Calculated properties

K3AuSi3Ge (Pmn21); DFT (PBEsol); unit cell volume (16 atoms) 460.7 Å³